Crystal & Space group & Method & Remark & Bulk modulus [GPa] \\
\hline
YCuZrS$_{4}$ & No. 74 & r2SCAN meta-GGA & - & 75 \\
Sr$_{2}$Cu(HSeO$_{3}$)$_{2}$(SeO$_{3}$)$_{2}$ & No. 2 & r2SCAN meta-GGA & - & 39 \\
CrRu & No. 65 & r2SCAN meta-GGA & - & 203 \\
Pt4AgAu & P3m1 & r2SCAN meta-GGA & - & 209 \\
YScAg$_{6}$ & No. 12 & r2SCAN meta-GGA & - & 91 \\
Mo2GaC MAX phase & P63/mmc & r2SCAN meta-GGA & - & 204 \\
ZrCo2Si2 & I4/mmm & r2SCAN meta-GGA & - & 200 \\
Nb2Ti2BiSb & I4mm & r2SCAN meta-GGA & - & 99 \\
La$_{3}$YP$_{4}$ & No. 13 & r²SCAN+rVV10 & - & 81 \\
Hf$_{3}$Ag$_{2}$AuZn$_{6}$ & No. 71 & r2SCAN meta-GGA & - & 124 \\
Mn2Fe3Al4 & I4/mmm & r2SCAN meta-GGA & - & 99 \\
Nb2AuAl3 & P63/mmc & r2SCAN meta-GGA & - & 166 \\
VFeGaC & No. 164 & r2SCAN meta-GGA & - & 183 \\
InGa$_{4}$As$_{2}$P$_{3}$ & No. 160 & GFN1-xTB (tight binding) & - & 66 \\
NbSiB & Cmcm & GGA-PBEsol & - & 234 \\
Y$_{4}$Ga$_{2}$Sn$_{5}$ & No. 10 & r2SCAN meta-GGA & - & 68 \\
C$_{14}$H$_{18}$BrClN$_{2}$ & No. 2 & r²SCAN+rVV10 & - & 12 \\
Ta2Ni2Au & P4/mbm & r2SCAN meta-GGA & - & 231 \\
Sn$_{4}$GeSi$_{3}$ & No. 8 & SevenNet-0 (machine-learned potential) & - & 50 \\
Zr$_{2}$RuRh & No. 123 & r2SCAN meta-GGA & - & 183 \\
Y$_{4}$Ir$_{2}$Ga & No. 166 & r2SCAN meta-GGA & - & 95 \\
Mn5Ga & Cmmm & MACE-MPA-0 (machine-learned potential) & doubtful: it relaxed to a cell whose proportions differ from the given one's by over 8% & 160 \\
Ta$_{3}$NbNi$_{2}$ & No. 38 & MACE-MPA-0 (machine-learned potential) & - & 182 \\
TiAuZn$_{2}$ & No. 225 & HSE06 hybrid DFT & - & 129 \\
YNi$_{5}$P$_{2}$ & No. 71 & r2SCAN meta-GGA & - & 177 \\
Zr$_{2}$Ni$_{9}$Al & No. 123 & r2SCAN meta-GGA & - & 192 \\
B8C4SeS3 & C2 & MACE-MPA-0 (machine-learned potential) & - & 199 \\
AlIn$_{2}$Ga$_{2}$As$_{5}$ & No. 8 & GGA-PBEsol & - & 64 \\
Ca4RhP & P4/mmm & r2SCAN meta-GGA & - & 42 \\
Ca$_{3}$Zn$_{4}$Ge$_{4}$ & No. 71 & r2SCAN meta-GGA & - & 64 \\
HfCo$_{4}$Ir & No. 216 & r2SCAN meta-GGA & - & 221 \\
Cu$_{12}$Ga$_{3}$Ge & No. 123 & r2SCAN meta-GGA & - & 147 \\